First-principles data

BiO₁₆ScSn₆ (C2/m); DFT-r2SCAN; cell volume 591.8 Å³; number of atoms in the cell 48; volume per atom 12.33 Å³
orthorhombic perovskite sodium manganese trifluoride; vdW-DF3-opt2; conventional cell volume (20 atoms) 252.4 Å³
MgIr2Sn2 (P-3m1); DFT-r2SCAN; unit cell volume 94.01 Å³; number of atoms in the cell 5; volume per atom 18.80 Å³
Zn6AlGa3O12 (Pm); SevenNet-l3i5 (machine-learned potential); unit cell volume 251.2 Å³; number of formula units Z 1
α-tin (Fd3̄m); GFN1-xTB (tight binding); unit cell volume (8 atoms) 275.4 Å³
LuPd₂Sb (Fm3̄m); DFT-HSE06; volume of the unit cell 300.7 Å³; number of atoms in the cell 16
Hf₂Se₄SnTe₂ (C2/m); r2SCAN+D3(BJ); unit-cell volume (18 atoms) 503.6 Å³
BCePt₂Rh (P4/mmm); SevenNet-0 (machine-learned potential); unit cell volume (Z = 1) 81.50 Å³
LaOPZn (P4/nmm); DFT-r2SCAN; conventional cell volume (Z = 2) 145.0 Å³
Cr₅NiS₈ (P1̄); DFT-r2SCAN (remark: not the ground state; doubtful); conventional cell volume (14 atoms) 234.7 Å³; volume per atom 16.76 Å³
CsCl-type OsZr; WC; volume of the conventional unit cell 34.43 Å³; number of formula units Z 1
Ni₂Ti₃W (P4/mmm); DFT-r2SCAN; unit-cell volume (Z = 1) 85.62 Å³; volume per atom 14.27 Å³
Bi₂PbSe₄ (C2/m); GFN1-xTB (tight binding); cell volume V 361.3 Å³; number of atoms in the cell 14
Ge₄K₃O₂₄Sr₅Ta₄ (P4/mmm); DFT-r2SCAN; unit cell volume 481.6 Å³; number of atoms in the cell 40
Cu2CaGeS4 (I-42m); DFT-r2SCAN; cell volume 326.6 Å³; number of atoms in the cell 16; volume per atom 20.41 Å³
AlGa₄InN₆ (R3); DFT-HSE06; volume of the conventional unit cell (hexagonal axes, Z = 3) 425.1 Å³